At the r2SCAN meta-GGA level, LaAuIn (Pnma) shows a resistivity times mean free path along worst axis of 25.8 ×10⁻¹⁶ Ω m².
At the r2SCAN meta-GGA level, LaAu2Sn2 (#11) shows a resistivity times mean free path along worst axis of 26.6 ×10⁻¹⁶ Ω m².
According to r2SCAN meta-GGA, Ca5Zn4In (#123) has a resistivity times mean free path along worst axis of 14.7 ×10⁻¹⁶ Ω m².
At the r2SCAN meta-GGA level, Mn2ZnAl (#123) shows a resistivity times mean free path along worst axis of 31.0 ×10⁻¹⁶ Ω m².
According to r2SCAN meta-GGA, LaIrGa4 (Cmcm) has a resistivity times mean free path along worst axis of 36.1 ×10⁻¹⁶ Ω m².
At the r2SCAN meta-GGA level, BaRhIn3Sn (Pmma) shows a resistivity times mean free path along worst axis of 32.2 ×10⁻¹⁶ Ω m².
According to r2SCAN meta-GGA, Sr6PtAu2 (Pnnm) has a resistivity times mean free path along worst axis of 110 ×10⁻¹⁶ Ω m².
According to r2SCAN meta-GGA, YPdZn (#189) has a resistivity times mean free path along worst axis of 21.3 ×10⁻¹⁶ Ω m².
According to r2SCAN meta-GGA, EuAuAl6 (P4/mmm) has a resistivity times mean free path along worst axis of 24.5 ×10⁻¹⁶ Ω m².
At the r2SCAN meta-GGA level, La3Rh4Al7 (C2/m) shows a resistivity times mean free path along worst axis of 38.5 ×10⁻¹⁶ Ω m².
At the r2SCAN+rVV10 level, TaS5 (P21/m) shows a resistivity times mean free path along worst axis of 312 ×10⁻¹⁶ Ω m².
At the r2SCAN+rVV10 level, La3Sb2Se (P-3m1) shows a resistivity times mean free path along worst axis of 44.2 ×10⁻¹⁶ Ω m².
According to r2SCAN meta-GGA, Ta3Nb13 (#38) has a resistivity times mean free path along worst axis of 4.76 ×10⁻¹⁶ Ω m².
At the r2SCAN meta-GGA level, Ni6AuZn5 (#10) shows a resistivity times mean free path along worst axis of 15.6 ×10⁻¹⁶ Ω m².
At the r2SCAN meta-GGA level, CuZn2MnSe4 (I-42m) shows a resistivity times mean free path along worst axis of 53.3 ×10⁻¹⁶ Ω m² and a spin polarisation of current of 100 %.
At the r2SCAN meta-GGA level, BaScAu (#129) shows a resistivity times mean free path along worst axis of 35.0 ×10⁻¹⁶ Ω m².
At the r2SCAN meta-GGA level, LaPd12Bi3 (P4/mmm) shows a resistivity times mean free path along worst axis of 85.2 ×10⁻¹⁶ Ω m².
According to r2SCAN+rVV10, TiIrTe4 (#10) has a resistivity times mean free path along worst axis of 92.7 ×10⁻¹⁶ Ω m².
According to r2SCAN meta-GGA, HfMn6Ga2Sn4 (#191) has a resistivity times mean free path along worst axis of 26.3 ×10⁻¹⁶ Ω m² and a spin polarisation of current of 43 %.
According to r2SCAN+rVV10, Cs3As2 (#15) has a resistivity times mean free path along worst axis of 175 ×10⁻¹⁶ Ω m² and a spin polarisation of current of -100 %.
At the r2SCAN meta-GGA level, ScTi5C6 (#12) shows a resistivity times mean free path along worst axis of 16.4 ×10⁻¹⁶ Ω m².
According to r2SCAN+rVV10, Na2Sn3Te6 (#12) has a resistivity times mean free path along worst axis of 72.0 ×10⁻¹⁶ Ω m².
According to r2SCAN meta-GGA, SrCaAg4In2 (R-3m) has a resistivity times mean free path along worst axis of 17.4 ×10⁻¹⁶ Ω m².
According to r2SCAN+rVV10, InSn2Se4 (I-42d) has a resistivity times mean free path along worst axis of 50.4 ×10⁻¹⁶ Ω m².